monoclinic Ag2OF in P2/m; r²SCAN; unit cell volume 113.6 Å³; number of atoms in the cell 8
rhombohedral HgCN2 in R-3m; HSE06; unit cell volume (hexagonal axes) 170.5 Å³; number of atoms in the cell 12; volume per atom 14.21 Å³
tetragonal Au6InSn in P4/mmm; PBEsol; unit-cell volume 145.6 Å³; number of formula units Z 1; volume per atom 18.21 Å³
triclinic C16H17NO3S in P-1; r²SCAN+rVV10; cell volume (Z = 2) 710.6 Å³
trigonal HfGe2SiO8 in P3; PBEsol; volume of the conventional unit cell (12 atoms) 231.3 Å³
rhombohedral Ca3HfTa3N8 in R-3m; r²SCAN; conventional cell volume (hexagonal axes) 578.2 Å³; number of atoms in the cell 45
rhombohedral Ni3C; r²SCAN+rVV10; cell volume (hexagonal axes) 227.8 Å³; number of formula units Z 6
rhombohedral LuHCl in R-3m; r²SCAN+rVV10+SOC; unit cell volume (hexagonal axes, 18 atoms) 301.9 Å³
monoclinic CdSnSiO5 in C2/c; PBEsol; unit cell volume 391.6 Å³; number of formula units Z 4
rhombohedral Li2TaNbO6 in R3; PBE; cell volume (hexagonal axes) 345.0 Å³; number of atoms in the cell 30
TaRu3Ga2 in P4/mmm; HISS; cell volume V (Z = 1) 84.26 Å³; volume per atom 14.04 Å³
triclinic In10Al2AsPSb10 in P1; MACE-MPA-0 (machine-learned potential); unit cell volume 805.7 Å³; number of atoms in the cell 24
monoclinic LaPd in P21/m; optB88-vdW; unit cell volume (Z = 2) 104.6 Å³
rhombohedral Ge4SSeTe2 in R-3m; PBEsol; cell volume V (hexagonal axes) 548.9 Å³; number of formula units Z 3
trigonal SnSi5C6 in P3m1; GFN1-xTB (tight binding); cell volume V 139.1 Å³; number of atoms in the cell 12
rhombohedral Si2BAs in R3m; r²SCAN; unit cell volume (hexagonal axes) 203.2 Å³; number of atoms in the cell 12
cubic ScHfOs2 in Fm-3m; r²SCAN; cell volume V 267.0 Å³; number of atoms in the cell 16
monoclinic GaCl3 in C2/m; r²SCAN+rVV10; unit cell volume (16 atoms) 454.7 Å³
TiAl3 in Fmmm; EAM (force field) (remark: doubtful: it relaxed to a cell whose proportions differ from the given one's by over 8%); unit cell volume (16 atoms) 273.2 Å³
trigonal CuAg3Au3In5 in P3m1; N12; conventional cell volume (12 atoms) 258.4 Å³
CoCuSn2 in Pnnm; WC; volume of the unit cell 138.6 Å³; number of atoms in the cell 8; volume per atom 17.32 Å³
hexagonal AlZr6Sn in P-6m2; r²SCAN; unit-cell volume 173.9 Å³; number of atoms in the cell 8; volume per atom 21.73 Å³
tetragonal MnSb2 in I4/mcm; PBEsol; unit cell volume (12 atoms) 236.7 Å³
orthorhombic Sb3AsS6 in Pmc21; r²SCAN+D4; unit cell volume (20 atoms) 485.0 Å³
monoclinic Ir2Bi2TeS in P21; r²SCAN; cell volume (12 atoms) 261.9 Å³
rhombohedral GaB4AsSb4 in R3m; PBEsol; unit cell volume (hexagonal axes) 565.1 Å³; number of atoms in the cell 30
Sn12V5S22 in P-1; r²SCAN+rVV10; unit-cell volume (Z = 1) 837.3 Å³; volume per atom 21.47 Å³
orthorhombic Mg2ZnCo2O5 in Imm2; PBEsol; cell volume (Z = 2) 232.2 Å³; volume per atom 11.61 Å³
ilmenite-type CuVO3 in R-3; HSE06; unit-cell volume (hexagonal axes, 30 atoms) 306.1 Å³
orthorhombic Ta3WAl12 in Immm; PBEsol; unit cell volume 492.9 Å³; number of atoms in the cell 32; volume per atom 15.40 Å³
hexagonal AlSi2C2N in P63mc; r²SCAN; cell volume V 124.3 Å³; number of formula units Z 2
tetragonal Sc4Pd4Pt5 in I4/m; r²SCAN; cell volume (26 atoms) 423.5 Å³